Simulation summary

Task: estimate the r²SCAN+rVV10 result for Ta2Se (P4/nmm).
Answer: real part ε1 of the complex permittivity for 633 nm light -2.2 and imaginary relative permittivity (2nk) at 633 nm 16

Q: What does r2SCAN meta-GGA give for monoclinic Nb6C5 (C2/m) (for T = 600 K) (remark: metallic, and in good metals electrons carry most of the heat; by r2SCAN, their part is 21 W/(m K) at 300 K; the lattice part leaves out scattering by electrons, so may be too high)?
A: The κL along a is 23 W m⁻¹ K⁻¹, the κL along b is 20 W m⁻¹ K⁻¹ and the c-axis lattice thermal conductivity is 24 W m⁻¹ K⁻¹.

Q: What does r²SCAN+SOC give for SrCd2MnF8 (I-4)?
A: The magnetic anisotropy constant K is -0.0082 MJ/m³, the magnetocrystalline anisotropy energy is -0.0084 meV per magnetic atom and the magnetization due to electron spin is 0.36 T.

Q: What does DFT (PBEsol) give for monoclinic ordered In0.5Al0.5S (C2)?
A: The static k value is 20.9.

Q: What does HSE06 hybrid DFT give for tetragonal ordered Ba0.5Sr0.5O (P4/mmm)?
A: The C33 is 146.7 GPa, the C44 is 45.02 GPa, the ν (Hill average) is 0.266, the polycrystalline longitudinal sound velocity is 5.090 km s⁻¹, the vt (polycrystal) is 2.875 km s⁻¹ and the Debye temperature ΘD from the average sound velocity is 355.1 K.

Task: estimate the r²SCAN+U result for cubic Cr1 Nb3 O12 Sr4 (Im-3m).
Answer: Nb quadrupolar asymmetry parameter ηQ 0.00, absolute value of eQV_zz/h at the niobium nucleus 7.46 MHz and highest zero-field quadrupole resonance frequency of the Nb nuclei 1.24 MHz

Q: What does r²SCAN+rVV10 give for Fm-3m Cu(111) on P63mc ZnS(0001)A?
A: The shortest interfacial contact distance is 2.16 Å and the interface dipole is -0.401 eV.

Task: estimate the r²SCAN+rVV10 result for monoclinic Np1 Se4 Tl4 (C2/m).
Answer: hole effective density of states (Nv) at room temperature 9.1e+18 per cm³, spacing between the uppermost valence band and the next one of like spin 0.34 eV and depth of the opposite-spin valence-band top below the VBM 0.26 eV

Q: What does r²SCAN with HSE06 band edges give for Mg on Y's site in KNa2YSi6O15 (Imma) (remark: further charges may be stable)?
A: The 0–0 transition energy for electron capture starting from charge state 0 is 4.51 eV, the relaxation energy for electron capture in charge state 0 is 1.75 eV, the average phonon energy ⟨ħω⟩ for electron trapping at a defect of charge 0 is 78 meV, the classical CC-diagram barrier to nonradiative electron trapping by a defect of charge 0 is 1.09 eV, the PL band maximum ħω_max for radiative capture of a CBM electron in charge state 0 is 2.76 eV and the FWHM at room temperature of the luminescence from electron capture by a centre of charge 0 is 0.91 eV.

Q: What does HSE06 hybrid DFT give for Ba8Y4CuW3O24 (I4/mmm)?
A: The calculated band gap in the presence of spin-orbit coupling is 2.32 eV.

Task: estimate the r2SCAN meta-GGA result for orthorhombic B2 Mo1 Ni1 Ta1 (Imm2).
Answer: ΔHf -0.65 eV atom⁻¹

Q: What does MACE-MPA-0 (machine-learned potential) give for tetragonal As2 Ba1 Be2 (I4/mmm)?
A: The min. optical phonon freq. at Γ (imag. as negative) is 86.42 cm⁻¹.